Simulation summary

With HSEsol, we obtain for PbHgIn2Se4 [I422, tetragonal] a unit-cell volume of 422.4 Å³, a number of atoms in the cell of 16 and a volume per atom of 26.40 Å³. With PET-MAD-S 1.6 (machine-learned potential), we obtain for α-Zr a unit-cell volume (2 atoms) of 47.23 Å³. Calculations on Cs2NiH6 [Fm-3m, cubic] with r2SCAN+rVV10 yield a unit-cell volume of 653.8 Å³ and a number of atoms in the cell of 36. Calculations on CsNaOsO4 [I-4, tetragonal] with r2SCAN yield a unit-cell volume of 326.8 Å³ and a number of atoms in the cell of 14. Calculations on MnFe2S4 [Pmn21] with r2SCAN yield a unit-cell volume of 297.6 Å³ and a number of formula units Z of 2. Calculations on Hf5MoNi4 [P4/mmm, tetragonal] with SevenNet-l3i5 (machine-learned potential) yield a unit-cell volume (Z = 1) of 166.0 Å³. With PET-OMAD-S (machine-learned potential), we obtain for Hf5TiIn2 [C222] a unit-cell volume of 329.6 Å³ and a number of atoms in the cell of 16. With MACE-MPA-0 (machine-learned potential), we obtain for Pt6Si2Ge [P-6] a unit-cell volume of 135.9 Å³, a number of atoms in the cell of 9 and a volume per atom of 15.10 Å³. Calculations on MgSnN2 [Pna21] with r2SCAN yield a unit-cell volume of 222.7 Å³ and a number of atoms in the cell of 16. Calculations on LiZnP [F-43m, cubic] with r2SCAN yield a unit-cell volume of 181.8 Å³, a number of atoms in the cell of 12 and a volume per atom of 15.15 Å³. Calculations on Ba4Bi2O [P21/m, monoclinic] with r2SCAN+rVV10 yield a unit-cell volume (14 atoms) of 544.7 Å³ and a volume per atom of 38.91 Å³. Calculations on Cd2SBr2 [I-4m2, tetragonal] with HSE06+D3 yield a unit-cell volume (10 atoms) of 290.8 Å³. Calculations on wurtzite InAs [P63mc] with GFN1-xTB (tight binding) yield a unit-cell volume (4 atoms) of 112.4 Å³ and a volume per atom of 28.11 Å³. With PBEsol, we obtain for BAlSb2 [R3m, rhombohedral] a unit-cell volume (hexagonal axes) of 281.4 Å³ and a number of formula units Z of 3. With r2SCAN, we obtain for YMgB4 [Cmmm, orthorhombic] a unit-cell volume of 259.2 Å³ and a number of formula units Z of 4. With PET-MAD-S 1.6 (machine-learned potential), we obtain for GaHfN2F [P-6m2] a unit-cell volume (Z = 1) of 59.97 Å³. With HSE06, we obtain for Hf4NiGa [P4/mcc, tetragonal] a unit-cell volume (12 atoms) of 227.6 Å³. With HSE06, we obtain for Cu2CdGeS2Te2 [C2, monoclinic] a unit-cell volume (Z = 2) of 386.7 Å³. Calculations on CoRuGa2 [Fm-3m, cubic] with r2SCAN yield a unit-cell volume of 203.0 Å³, a number of formula units Z of 4 and a volume per atom of 12.69 Å³. Calculations on RuRh2Pt [P4mm, tetragonal] with MACE-MPA-0 (machine-learned potential) yield a unit-cell volume of 57.69 Å³ and a number of atoms in the cell of 4. With PBE, we obtain for Ca2Hf3Zr2O12 [P-1, triclinic] a unit-cell volume (Z = 1) of 243.8 Å³. With r2SCAN, we obtain for Au2Si [C2/m, monoclinic] a unit-cell volume (12 atoms) of 214.0 Å³ and a volume per atom of 17.83 Å³. Calculations on Pd2CoNiSn2Si2 [Pm] with PBE yield a unit-cell volume (Z = 1) of 130.5 Å³. Calculations on Co2RhAl [Immm] with PET-OMat-S (machine-learned potential) yield a unit-cell volume of 99.23 Å³, a number of formula units Z of 2 and a volume per atom of 12.40 Å³.